{"compound": "KLiSO4", "space_group": "Pna21", "method": "r2SCAN", "mh* along a [m_e]": 8.1, "mh* (∥ c) [m_e]": 12, "hole effective mass along [010] [m_e]": 15}
{"compound": "PdC10N2H10Cl6", "space_group": "P-1, no. 2", "method": "r2SCAN+rVV10", "effective mass of holes at 9° to the b-axis [m_e]": 29}
{"compound": "NaDyNiWO6", "space_group": "P21, no. 4", "method": "r2SCAN+U", "hole effective mass at 4° from the normal to the ab plane [m_e]": 3.2, "hole effective mass along [010] [m_e]": 8.9, "mh at 4° to [100] [m_e]": 13}
{"compound": "PbAu2F8", "space_group": "I422, no. 97", "method": "r2SCAN", "valence-band hole effective mass within the ab plane [m_e]": 6.7, "mh* (∥ c) [m_e]": 1.0}
{"compound": "BiMgO3", "space_group": "P21/c, no. 14", "method": "r2SCAN", "mh at 3° to [100] [m_e]": 1.6, "hole effective mass along [010] [m_e]": 1.6, "hole effective mass at 3° from the normal to the ab plane [m_e]": 12}
{"compound": "LiMn2Cr3O8", "space_group": "R3m, no. 160", "method": "r2SCAN+U", "valence-band hole effective mass within the ab plane [m_e]": 2.4, "mh* (∥ c) [m_e]": 7.7}
{"compound": "Li2CaUSe4", "space_group": "P2/m", "method": "r2SCAN", "hole effective mass along [010] [m_e]": 0.67, "mh* (∥ c) [m_e]": 8.3}
{"compound": "Rb2Sn(PO4)2", "space_group": "P-3, no. 147", "method": "r2SCAN", "valence-band hole effective mass within the ab plane [m_e]": 10}
{"compound": "C20H40CoN4O12", "space_group": "P-1", "method": "r2SCAN+rVV10", "mh* (∥ c) [m_e]": 16}
{"compound": "Cs6AuBr2Cl3", "space_group": "C2/m, no. 12", "method": "r2SCAN+rVV10", "hole effective mass along [010] [m_e]": 2.1, "hole mass 2° off the c-axis [m_e]": 26}
{"compound": "FrAsBrF3", "space_group": "C2/m, no. 12", "method": "r2SCAN", "hole effective mass at 20° from the normal to the ab plane [m_e]": 1.1, "hole effective mass along [010] [m_e]": 7.8, "hole effective mass along [10−1] [m_e]": 37}
{"compound": "Rb5AuPoO2", "space_group": "P4/mmm, no. 123", "method": "r2SCAN+rVV10", "valence-band hole effective mass within the ab plane [m_e]": 2.3, "mh* (∥ c) [m_e]": 8.2}
{"compound": "Sr2CaF7", "space_group": "C2/m", "method": "r2SCAN", "effective hole mass [m_e]": 10, "separation of the two highest valence bands in the VBM spin channel [eV]": 0.04}
{"compound": "CsLiZrSe3", "space_group": "P21/m, no. 11", "method": "r2SCAN+rVV10", "hole effective mass along [101] [m_e]": 0.56, "hole effective mass along [010] [m_e]": 0.82, "hole effective mass at 4° from [10−1] [m_e]": 23}
{"compound": "Na3Ba2B6O12F", "space_group": "P63/m, no. 176", "method": "r2SCAN", "valence-band hole effective mass within the ab plane [m_e]": 1.9, "mh* (∥ c) [m_e]": 30}
{"compound": "Ca2MgCr2O8·2H2O", "space_group": "P-1, no. 2", "method": "r2SCAN+U", "hole effective mass at 20° from [110] [m_e]": 3.7, "hole mass 16° off the c-axis [m_e]": 11, "hole effective mass at 9° from [1−10] [m_e]": 28}